Calculated properties

Compound; Space group; Functional; Result
BaMgS2; P21/c, No. 14; r2SCAN+rVV10; "energy above hull 49 meV/atom; cohesive energy 4.57 eV/atom; density 3.70 g/cm³"
MnH2P3O10·2H2O; P2/c, No. 13; r2SCAN+U+rVV10; "energy above hull 20 meV/atom; density 2.50 g/cm³"
InRhTiV; F-43m, No. 216; r²SCAN; "energy above hull 0.0 meV/atom; cohesive energy 4.82 eV/atom; density 8.20 g/cm³"
Fr2In4O7; P-31m; r²SCAN; "energy above hull 48 meV/atom; density 7.77 g/cm³; formation energy with spin-orbit coupling -1.673 eV/atom"
BiO4Ru; Cmcm, No. 63; r²SCAN; "energy above hull 16 meV/atom; cohesive energy 4.50 eV/atom; density 7.98 g/cm³; formation energy with spin-orbit coupling -1.098 eV/atom"
Li3NaS4Ti; P-43m, No. 215; r²SCAN; "energy above hull 23 meV/atom; cohesive energy 3.98 eV/atom; density 1.77 g/cm³"
SrSnSiS4; P21/m; r²SCAN; "energy above hull 44 meV/atom; cohesive energy 4.25 eV/atom; density 3.52 g/cm³; formation energy with spin-orbit coupling -1.167 eV/atom"
B3CsF12Pb; Cm, No. 8; r²SCAN; "energy above hull 18 meV/atom; cohesive energy 4.99 eV/atom; density 3.61 g/cm³; formation energy with spin-orbit coupling -3.042 eV/atom"